Computed values

Calculations on AgCuBrCl₂ in P1̄ with r2SCAN+rVV10 yield a formation enthalpy of -0.62 eV/atom.
Calculations on Ra₂HfS₄ in I4/mmm with r2SCAN+rVV10 shifted to the HSE06 gap yield a calculated onset–gap separation (E_onset − E_gap) of 0.14 eV, a direct absorption onset at α = 10 μm⁻¹ of 2.95 eV, a linear absorption coefficient (direct transitions, 589 nm) of 1.7 per μm and a photovoltaic efficiency limit of a 0.5 μm film from direct optical transitions of 18.5 %.
Calculations on Ta-doped Ag at 500 K with r2SCAN yield a ΔG_seg at grain boundaries of -0.134 eV, an E_seg at the most stable site of -0.176 eV and a solute-induced volume change ΔV per solute atom of 0.152 Å³.
Calculations on ordered Mg₀.₂₅Hg₀.₇₅S in P4̄3m with HSE06+SOC yield an intrinsic Seebeck coefficient at 900 K with DOS scattering of -717 uV/K.
Calculations on Nb₄Mo₃Ru in Pmmm with r2SCAN yield a closest Nb–Mo contact distance of 2.75 Å and a closest Nb–Ru contact distance of 2.77 Å.
With r2SCAN+rVV10 with HSE06 band edges, we obtain for Cr on Ga's site in Ga3AlSb4 in P-43m an emission FWHM at 300 K for electron capture in charge state 0 of 0.18 eV.
Calculations on FeNbN in P4/nmm with r2SCAN yield an orbital-resolved DOS at E_F for Fe 3d (eV⁻¹ per Fe atom) of 0.35, an orbital-resolved DOS at E_F for Nb 4d (eV⁻¹ per Nb atom) of 0.36 and an orbital-resolved DOS at E_F for N 2p (eV⁻¹ per N atom) of 0.069.
Calculations on RhGa₂In in I4̄m2 with SCAN yield a formation enthalpy of -0.10 eV/atom.
With r2SCAN, we obtain for AgPt₄Zn₃ in I4/mmm (constrained to the MgPt₄Zn₃ lattice) a 589 nm reflectivity of 56.09 %, an optical constant n at 589 nm of 2.527, a 589 nm extinction coefficient of 3.253, an optical constant n at 193 nm of 1.699 and a 193 nm extinction coefficient of 1.607.
Calculations on C₁₈H₁₈BNO in P1̄ with r2SCAN+rVV10 yield an electron effective mass m* of 7.60 m₀.
With HSE06+SOC, we obtain for Au₂SnS₃ in Cmc2₁ a S_a (undoped, 900 K) of -108 uV/K, an intrinsic Seebeck coefficient along the b axis at 900 K of -670 uV/K and a Seebeck coefficient S_c of the undoped material at 900 K of 203 uV/K.
Calculations on Ta₄Nb₂C₃ in P3m1 with PBEsol+DMFT yield a calculated energy band gap of 0.00 eV.
Calculations on Mn₂PtPdNi₂ in P4/mmm with rev-vdW-DF2 yield a DOS within ~0.2 eV of E_F of 1.039 states/eV per atom, a spin polarization near E_F of -22.01 % and a highest spin moment of any atom of 3.570 Bohr magnetons.
Calculations on IrOF₂ in Pca2₁ with r2SCAN+rVV10 yield a DOS at E_F of 0.37 per eV per atom.
Calculations on Mo2VReTe8 in Imm2 (+1% biaxial strain in the (010) plane) with GW (G0W0 from r2SCAN) yield a calculated direct band gap of 1.024 eV.
Calculations on perovskite copper selenite in Pnma with r2SCAN yield an rms vibrational amplitude of Cu in the a direction at 298 K of 0.088 Å, a root-mean-square displacement of copper atoms along b at 298 K of 0.081 Å, an rms displacement of Cu along c at 298 K of 0.098 Å, an rms vibrational amplitude of Se in the a direction at 298 K of 0.076 Å, a root-mean-square displacement of selenium atoms along b at 298 K of 0.074 Å and an rms displacement of Se along c at 298 K of 0.079 Å.